Computed values

At the r²SCAN+rVV10 level, lanthanum yttrium antimonide (LaYSb) [P4/nmm, tetragonal] shows a La spin moment magnitude (with SOC) of 0.16 μ_B, an Y spin moment magnitude (with SOC) of 0.18 μ_B and a total spin moment (SOC included) of 0.16 μB per formula unit.
According to DFT-r2SCAN, ZnZr4S8 [R-3m] has a main component Vzz of the EFG tensor at Zn of 0.24 ×10²¹ V/m², a (Vxx − Vyy)/Vzz at the Zn site of 0.00, a size of the Zn NMR quadrupolar coupling CQ of 0.694 MHz and a highest ν_NQR(Zn) of 0.208 MHz.
According to DFT-r2SCAN, intermetallic Nb4Ni2In5 [P2/m, monoclinic] has a main component Vzz of the EFG tensor at Ni of 1.83 ×10²¹ V/m², a (Vxx − Vyy)/Vzz at the Ni site of 0.16, a size of the Ni NMR quadrupolar coupling CQ of 7.15 MHz and a highest ν_NQR(Ni) of 3.59 MHz.
At the DFT-r2SCAN level, Mg3Cu8In [R3m] shows a Cu 3d partial density of states at the Fermi level per eV per Cu atom of 0.11, an In 5s partial density of states at the Fermi level per eV per In atom of 0.079 and an In 5p partial density of states at the Fermi level per eV per In atom of 0.88.
According to DFT-r2SCAN, lithium tantalum nitride (LiTa3N4) [P-3m1, trigonal] has a density of 11.99 g/cc, an energy relative to the most stable decomposition products of 260 meV atom⁻¹, a cohesive energy of 6.69 eV atom⁻¹ and a N(EF) of 0.05 per eV per atom.
At the mBEEF level, MnV2Mo [Immm] (remark: doubtful: it includes the strain energy of another functional's geometry) shows an E_f of -0.05 eV atom⁻¹.
According to DFT-r2SCAN, a film of crystalline Ag on a-HfO2, with 2 interfacial O atoms per nm² (remark: a learned potential made the glass) has a Φm,vac (separated metal slab) of 5.501 eV and an ideal work of separation with unrelaxed surfaces of 1.784 J m-2.
According to DFT-r2SCAN, CGe3Ti5 [P63/mcm, hexagonal] has an absorptive part of the interband relative permittivity at 0.5 eV of 54, an absorptive part of the interband relative permittivity at 0.75 eV of 28, an absorptive part of the interband relative permittivity at 1 eV of 23, an absorptive part of the interband relative permittivity at 1.25 eV of 22, an absorptive part of the interband relative permittivity at 1.5 eV of 24 and an absorptive part of the interband relative permittivity at 2 eV of 22.
According to DFT-r2SCAN, intermetallic Hf2Pd4Au3 [C2/m, monoclinic] has a N(EF) with SOC of 0.39 per eV per atom.
At the DFT-r2SCAN level, the BFe6Si2 (10-11) surface [P-62m, hexagonal] shows a γ_surf of 2.40 J m-2.
At the DFT-r2SCAN level, CaAgVO4 [Pnma] shows an energy above the convex hull of 0.0 meV atom⁻¹, a cohesive energy of 5.41 eV atom⁻¹ and a density of 4.50 g/cc.
At the LAK level, Ta3MoN4 [P-6m2] shows a volume of 10.9 A^3/atom.
According to DFT-r2SCAN, intermetallic Zr2MoCu [P4/mmm, tetragonal] has a stiffness coefficient c11 of 218 GPa, a stiffness coefficient c12 of 113 GPa, a stiffness coefficient c13 of 90.6 GPa, a stiffness coefficient c33 of 176 GPa, a stiffness coefficient c44 of 33.1 GPa and a stiffness coefficient c66 of 30.9 GPa.
Experimentally, KAuF4 (I4/mcm) has a density of 5.07 g/cm³ (KBrF4 type, powder, X-ray density). According to DFT-r2SCAN, potassium gold fluoride (KAuF4) [I4/mcm, tetragonal] has an energy above the convex hull of 0.0 meV atom⁻¹, a cohesive energy of 3.26 eV atom⁻¹, a density of 5.08 g/cc and a formation energy with SOC of -1.985 eV atom⁻¹.
According to DFT-r2SCAN, titanium tantalum nitride (TiTaN2) [P4/mmm, tetragonal] has a Wulff shape elongation of 1.1, an equilibrium morphology flatness of 1, a percentage area of the main crystallographic form in the equilibrium habit of 69 %, a surface energy weighted by Wulff facet area fractions of 1.386 J m-2, a nanoparticle formation energy (size 5 nm) of -1.367 eV atom⁻¹ and a Wulff shape sphericity Ψ of 0.81.
At the r²SCAN+rVV10 and r²SCAN level, santite (KB5O6(OH)4·2H2O) shows an electron polaron coupling constant α of 3.09, an electron-polaron binding energy Eb of 196 meV, an electron effective mass including polaronic renormalisation of 1.1 m_e, a Fröhlich coupling constant α for holes of 11.0 and an effective longitudinal optical phonon frequency of 61 meV.